G0W0@r2SCAN, with spin-orbit coupling where it matters, at 300 K predicts that PoSe₂ (P-3m1, no. 164) (start: r²SCAN, carriers: holes) has a hole DOS effective mass (G0W0) of 1.24 m_e.